compound  symmetry  method  remark  result
Ti2GeC MAX phase  P6_3/mmc, no. 194  DFT (r2SCAN)  -  unit-cell volume 106.3 Å³; number of atoms in the cell 8
Cs2CdPbBr6  P4/mmm  DFT-PBEsol  -  unit-cell volume 366.1 Å³; number of atoms in the cell 10; volume per atom 36.61 Å³
α-Sn  Fd-3m, no. 227  SevenNet-l3i5 (machine-learned potential)  -  unit-cell volume (8 atoms) 294.6 Å³; volume per atom 36.83 Å³
Cs2PtBi2  Cmcm, no. 63  hybrid DFT (HSE06)  -  unit-cell volume (Z = 4) 851.2 Å³; volume per atom 42.56 Å³
LiNbO3-type LiOsO3  -  SevenNet-0 (machine-learned potential)  -  unit-cell volume (hexagonal axes) 301.4 Å³; number of formula units Z 6; volume per atom 10.05 Å³
InPSSe3  P1, no. 1  DFT-PBEsol  -  unit-cell volume (6 atoms) 158.3 Å³
HfZrGeBr2  P3m1, no. 156  r²SCAN+rVV10  -  unit-cell volume 121.0 Å³; number of atoms in the cell 5; volume per atom 24.20 Å³
perovskite GdTiO3  -  DFT (r2SCAN)  -  unit-cell volume (20 atoms) 234.8 Å³
Au2GeSSe2  Cmc21  PET-OMat-S (machine-learned potential)  doubtful: it relaxed to a cell whose proportions differ from the given one's by over 8%  unit-cell volume (Z = 4) 743.5 Å³
KTlBa2Br6  R3, no. 146  DFT-PBEsol  -  unit-cell volume (hexagonal axes, Z = 3) 1234 Å³
Sc2Th3N6  R-3c, no. 167  HSEsol  -  unit-cell volume (hexagonal axes, 66 atoms) 921.4 Å³
AlFeCoNi  I4/mmm  EAM (force field)  -  unit-cell volume (Z = 4) 195.3 Å³
Ga2O3  R3m, no. 160  CHGNet 0.3.0 (machine-learned potential)  -  unit-cell volume (hexagonal axes) 160.3 Å³; number of atoms in the cell 15; volume per atom 10.68 Å³
HfNbN2  Cm, no. 8  DFT (r2SCAN)  -  unit-cell volume (24 atoms) 267.7 Å³
CuAu2AgIn2  R3m, no. 160  PET-OMat-S (machine-learned potential)  -  unit-cell volume (hexagonal axes, 18 atoms) 394.2 Å³
ordered BiBr0.5Cl0.5  C2/m, no. 12  optB86b-vdW  -  unit-cell volume 517.3 Å³; number of atoms in the cell 16; volume per atom 32.33 Å³